Calculations on La3PSe2 [C2/m] with r2SCAN+rVV10 yield an unscreened plasma frequency of 3.90 eV, a √⟨v_F²⟩ of 6.12 ×10⁵ m/s, a ρ0 × λ of 20.7 ×10⁻¹⁶ Ω m², a lowest free-carrier plasma energy of 3.64 eV, a largest intraband plasma frequency of 4.04 eV and an electrical resistivity times electron mean free path (ρ·λ) for transport along the best axis of 19.1 ×10⁻¹⁶ Ω m².